First-principles data

Formula & Functional & Adsorption energy of whole CO2 in r2SCAN [eV] \\
\hline
antiperovskite Fe₃InN(100) surface & DFT (r2SCAN) & -0.26 \\